DFT-PBE run on CoCu3Al6 in P3m1 finished: unit-cell volume = 145.9 Å³, number of formula units Z = 1
DFT-PBEsol run on monoclinic CoNiSi2 in P21 finished: unit cell volume = 86.24 Å³, number of atoms in the cell = 8, volume per atom = 10.78 Å³